Computed values

At the DFT-r2SCAN level, CaNb4Se8 (C2/m) shows a Ca-3d N(E_F) per eV per Ca atom of 0.011, a Nb-4d N(E_F) per eV per Nb atom of 0.14 and a Se-4p N(E_F) per eV per Se atom of 0.020.
According to DFT-r2SCAN, TbTmCF2 (P3m1, #156) has a shortest Tm–F bond length of 2.33 Å, a shortest Tb–F bond length of 2.40 Å and a shortest Tm–C bond length of 2.49 Å.
At the DFT-r2SCAN level, CaSc2GaO (P4/mmm) shows an EFG V_zz (Ca) of -1.55 ×10²¹ V/m², an asymmetry parameter of the electric field gradient at Ca of 0.00, a magnitude of e²qQ/h at the Ca site of 1.53 MHz, a frequency of the uppermost Ca NQR line of 0.328 MHz, an EFG V_zz (Sc) of -3.36 ×10²¹ V/m² and an asymmetry parameter of the electric field gradient at Sc of 0.85.
According to r2SCAN+rVV10, CsThS3 (C2/m, #12) has an electron effective mass along [010] of 0.86 m₀, a m_e* at 16° from the ab-plane normal of 1.5 m₀ and a m_e* at 16° from a of 3.1 m₀.
According to DFT-r2SCAN, Pd12PtBi3 (P4/mmm, #123) has a (ρλ)_max (worst transport axis) of 50.6 ×10⁻¹⁶ Ω m².
According to DFT-HSE06, Si_Al in Al2Se3 (Cc, #9) (on the 4a site, fractional coordinates 0.16, 0.4, 0.49) has a (+/-) defect level above the top of the valence band of 1.70 eV and a (+/-) defect level below the bottom of the conduction band of 1.19 eV.
According to r2SCAN+rVV10, Na3LuI6 (C2) has an average Bader volume of Na of 10.0 Å^3, an average Bader volume of Lu of 15.3 Å^3 and an average Bader volume of I of 53.2 Å^3.
At the DFT-r2SCAN level, Na2MnTi2Se6 (C2/m, #12) shows a site-projected magnetic moment of Mn of 4.28 Bohr magnetons and a site-projected magnetic moment of Ti of 0.18 Bohr magnetons.
According to DFT-HSE06, Na2AgInSe2 (P-6m2, #187) has a frequency of the lowest Γ-point optical mode (negative values denote imaginary frequencies) of -43.00 cm-1.
At the DFT-r2SCAN level, amorphous P0.8Si0.2O2.4 on GaN (remark: a learned potential made the glass) shows an insulator mass density ρ of 1.884 g cm⁻³ and an electronic contribution to the insulator's dielectric constant of 1.947.
According to PBEsol+DMFT, Ba2RuIrGa6 (Fm-3m, #225) has a maximum long-time d-shell magnetic moment in the paramagnetic phase of 0.058 Bohr magnetons and an instantaneous d-shell moment (maximum over sites) of 1.428 Bohr magnetons.
According to DFT-r2SCAN, Y2Pd2Cu3 (C2/m, #12) has an average Bader volume of Y of 15.2 Å^3, an average Bader volume of Pd of 21.9 Å^3 and an average Bader volume of Cu of 16.1 Å^3.
At the DFT-r2SCAN level, Sr2CaPd2Pt7 (R-3m) shows an interband contribution to ε_2 at 3 eV of 9.1 and an interband contribution to ε_2 at 5 eV of 4.7.
At the DFT-r2SCAN level, Zn3Ga (P2_1/m, #11) shows a Drude plasma frequency of 8.93 eV, a square root of the mean-square Fermi velocity of 14.2 ×10⁵ m/s, a ρ_0λ product of 9.37 ×10⁻¹⁶ Ω m², a lowest plasma frequency ω_p of 6.38 eV, a largest principal plasma frequency of 9.99 eV and a figure of merit ρλ along the optimal transport axis of 7.65 ×10⁻¹⁶ Ω m².
According to r2SCAN+rVV10, C19H16N2 (P-1, #2) has a conduction-band density-of-states effective mass of 3.7 m₀, a conduction-band effective DOS at room temperature of 1.8e+20 cm^-3, an energy offset of the second conduction band from the first of 0.01 eV, a valence-band hole effective mass of 9.1 m₀, a hole density-of-states effective mass of 6.5 m₀ and a valence-band effective DOS at room temperature of 4.2e+20 cm^-3.
According to r2SCAN with HSE06 band edges, Be on Ge's site in BeGeN2 (Pna21) (remark: further charges may be stable) has a number of unpaired spins in charge state -1 of 1 and a number of unpaired spins in charge state -2 of 0.00.
According to r2SCAN and r2SCAN+rVV10, Sr3As4 (Fdd2, #43) has a static k value of 16.
According to DFT-PBEsol, ScMnIr (Imma) has a net magnetic moment μ of 0.0 μ_B/atom.
At the DFT-r2SCAN level, FeNi4Zn3 (P4/mmm, #123) shows a decomposition energy (negative if stable) of 25 meV/atom, an E_coh of 3.65 eV atom⁻¹ and a N(E_F) of 0.48 per eV per atom.
At the r2SCAN+rVV10 level, Sb(0001) on NaF(001) (rock salt structure) (remark: this method failed a lab check: a work of adhesion's change between two substrates) shows a W_sep of 0.18 J m⁻², a W_ad (capped at 2γ_metal) of 0.18 J m⁻² and a θ_c of 114 degrees.
According to r2SCAN+rVV10, InGaZrBr6 (P-31c) has a hole eff. mass (ab plane) of 0.78 m₀ and a hole effective mass along c of 3.5 m₀.
At the DFT-r2SCAN level, CuSi2N3 (Cmc2_1, #36) shows a calculated min. direct gap of 3.11 eV.
At the DFT-HSE06 level, YCo4Ga (F-43m, #216) (ε_[001] = -2%, uniaxial) shows a frequency of the lowest Γ-point optical mode (negative values denote imaginary frequencies) of 102.0 cm-1.
According to DFT-r2SCAN, Na3Al2V3O12 (Ia-3d, #230) has a ΔH_f of -2.7 eV atom⁻¹.
According to DFT-r2SCAN, Ni8In2As (P4/mmm) has a volume per atom of 13 Å³/atom.
According to DFT-r2SCAN, Ni8GaB2 (C2/m) has a magnitude of e²qQ/h at the B site of 0.344 MHz and a frequency of the uppermost B NQR line of 0.182 MHz.
According to anisotropic Eliashberg theory in r2SCAN, Sc5S4Cl2 (P-3m1, #164) (spin-orbit: if heavy) has an anisotropic Eliashberg T_c (r2SCAN, with any spin-orbit correction) of 10.0 K.
At the DFT-r2SCAN level, Pt2SbAs (P3m1) shows an electronic density of states at the Fermi level N(E_F) of 0.37 per eV per atom.
At the r2SCAN+rVV10 level, C12H8O10P2W2 (P-1) shows an energy above hull (E_hull) of 490 meV/atom, an E_coh of 5.35 eV atom⁻¹, a mass density of 2.68 g cm⁻³ and a formation energy E_f calculated with spin–orbit coupling (SOC) of -0.536 eV atom⁻¹.
At the PBEsol+DMFT level, neutral V_P in Sr2CuP2O8 (C2/m, #12) (26 atoms/cell) (remark: not the ground state) shows a maximum long-time d-shell magnetic moment in the paramagnetic phase of 0.858 Bohr magnetons and an instantaneous d-shell moment (maximum over sites) of 0.941 Bohr magnetons.
According to DFT-HSE06, neutral V_Pd (site 2 of 3) in La2Pd4Sb3As (P-4m2, #115) (30 atoms/cell) has a density of states within about 0.4 eV of the Fermi energy of 0.313 states/eV per atom.
According to r2SCAN with HSE06 band edges, Al vacancy in GaAl3O6 (R-3) (site 6c at 0 0 0.43) has a (2-/3-) defect level above the top of the valence band of 3.25 eV and a (2-/3-) defect level below the bottom of the conduction band of 3.63 eV.